DFT results

We ran HSE06 on tetragonal CuAuZnGeSe4 [I-4, No. 82] and found that its unit cell volume is 374.4 Å³, its number of formula units Z is 2 and its volume per atom is 23.40 Å³.
We ran r2SCAN on tetragonal BaIrTe2 [P4/nmm, No. 129] and found that its unit cell volume is 243.8 Å³ and its number of atoms in the cell is 8.